Simulation summary

DFT (r2SCAN) gives crystalline Cu4Al a volume change on forming from the elements of -1.20 %, a heat of formation of -60.10 kJ/mol, an energy above competing phases of 17.80 kJ/mol, a Young's modulus of 145.700 GPa, a bulk modulus of 144.9 GPa and a shear modulus of 54.7 GPa.
DFT (r2SCAN) gives AuAl2 with copper occupying 1 out of 7 gold sites and lead occupying 7 out of 14 aluminum sites (remark: it fails the test of stability) a volume change on forming from the elements of 9.28 %, a heat of formation of -0.148 eV/atom and an energy above competing phases of 0.12 eV/atom.
DFT (r2SCAN) gives Cu3Sn with nickel occupying 3 out of 30 copper sites and bismuth occupying 3 out of 10 tin sites (remark: it fails the test of stability) a volume change on forming from the elements of -10.21 %, a heat of formation of 0.0424 eV/atom and an energy above competing phases of 0.0937 eV/atom.
DFT (r2SCAN) gives Au5Zn8 with platinum occupying 5 out of 10 gold sites and lead occupying 2 out of 16 zinc sites (remark: it fails the test of stability) a volume change on forming from the elements of -2.31 %, a heat of formation of -0.279 eV/atom and an energy above competing phases of 0.091 eV/atom.
DFT (r2SCAN) predicts that Pd20Sb7 with copper occupying 8 out of 20 palladium sites and indium occupying 1 out of 7 antimony sites (remark: it fails the test of stability) has a volume change on forming from the elements of -12.30 %, a heat of formation of -0.2823 eV/atom and an energy above competing phases of 0.0489 eV/atom.
DFT (r2SCAN) gives Au2Al with Ni on 2 of 16 Au sites and Zn on 2 of 8 Al sites a volume change on forming from the elements of -3.58 %, a heat of formation of -0.296 eV/atom and an energy above competing phases of 0.025 eV/atom.
DFT (r2SCAN) predicts that CuSn with Ag on 1 of 10 Cu sites and Sb on 2 of 10 Sn sites has a volume change on forming from the elements of -4.89 %, a heat of formation of -0.0208 eV/atom and an energy above competing phases of 0.021 eV/atom.
DFT (r2SCAN) predicts that Cu11Sb3 with Pt on 2 of 22 Cu sites (remark: it fails the test of stability) has a volume change on forming from the elements of -11.21 %, a heat of formation of 0.0252 eV/atom and an energy above competing phases of 0.1389 eV/atom.
DFT (r2SCAN) gives PtAl with Sn on 1 of 12 Al sites a volume change on forming from the elements of -7.71 %, a heat of formation of -1.04 eV/atom and an energy above competing phases of 0.035 eV/atom.
DFT (r2SCAN) gives crystalline Ni3Sn2 a volume change on forming from the elements of -14.3 %, a heat of formation of -128.0 kJ/mol and an energy above competing phases of -18.5 kJ/mol.
DFT (r2SCAN) gives crystalline Pt2Al a volume change on forming from the elements of -5.70 %, a heat of formation of -262.2 kJ/mol, an energy above competing phases of -6.0 kJ/mol, a Young's modulus of 248 GPa, a bulk modulus of 226 GPa and a shear modulus of 94 GPa.
DFT (r2SCAN) predicts that Cu9In4 with 2/16 substitution of In atoms by Sn has a volume change on forming from the elements of -9.77 %, a heat of formation of -0.0169 eV/atom and an energy above competing phases of 0.021 eV/atom.
DFT (r2SCAN) gives Pt5Ga3 a volume change on forming from the elements of -11.2 %, a heat of formation of -454.4 kJ/mol, an energy above competing phases of 8.0 kJ/mol, a Young's modulus of 150 GPa, a bulk modulus of 212 GPa and a shear modulus of 54 GPa.
DFT (r2SCAN) predicts that NiSb with Ag on 5 of 10 Ni sites and Bi on 5 of 10 Sb sites (remark: it fails the test of stability) has a volume change on forming from the elements of -10.50 %, a heat of formation of -0.0330 eV/atom and an energy above competing phases of 0.0945 eV/atom.
DFT (r2SCAN) predicts that Cu11Sb3 with 1/6 substitution of Sb atoms by Zn has a volume change on forming from the elements of -10.1 %, a heat of formation of 0.0639 eV/atom and an energy above competing phases of 0.072 eV/atom.
DFT (r2SCAN) predicts that Ag3Sn with 1/6 substitution of Sn atoms by Ga has a volume change on forming from the elements of -5.09 %, a heat of formation of -0.00703 eV/atom and an energy above competing phases of 0.0055 eV/atom.
DFT (r2SCAN) predicts that Au4Al has a volume change on forming from the elements of -1.32 %, a heat of formation of -102.45 kJ/mol and an energy above competing phases of -6.25 kJ/mol.
DFT (r2SCAN) gives AgIn with 1/10 substitution of Ag atoms by Zn (remark: it fails the test of stability) a volume change on forming from the elements of -2.75 %, a heat of formation of 0.0202 eV/atom and an energy above competing phases of 0.067 eV/atom.
DFT (r2SCAN) gives Ag9In4 with Au on 4 of 36 Ag sites and Sb on 3 of 16 In sites (remark: it fails the test of stability) a volume change on forming from the elements of -5.70 %, a heat of formation of -0.0445 eV/atom and an energy above competing phases of 0.063 eV/atom.
DFT (r2SCAN) gives Ni3In with 1/6 substitution of In atoms by Zn a volume change on forming from the elements of -11.1 %, a heat of formation of -0.0542 eV/atom and an energy above competing phases of 0.060 eV/atom.
DFT (r2SCAN) predicts that Au10In3 with 2/6 substitution of In atoms by Pb has a volume change on forming from the elements of -3.93 %, a heat of formation of -0.0841 eV/atom and an energy above competing phases of 0.018 eV/atom.
DFT (r2SCAN) gives Cu9In4 with zinc occupying 11 out of 36 copper sites and antimony occupying 6 out of 16 indium sites (remark: it fails the test of stability) a volume change on forming from the elements of -6.06 %, a heat of formation of 0.0499 eV/atom and an energy above competing phases of 0.1628 eV/atom.
DFT (r2SCAN) gives AuSn4 with Ni on 2 of 4 Au sites a volume change on forming from the elements of -3.09 %, a heat of formation of -0.0900 eV/atom and an energy above competing phases of 0.019 eV/atom.
DFT (r2SCAN) predicts that Ni13In9 with platinum occupying 5 out of 13 nickel sites and aluminum occupying 4 out of 9 indium sites has a volume change on forming from the elements of -10.2 %, a heat of formation of -0.503 eV/atom and an energy above competing phases of 0.074 eV/atom.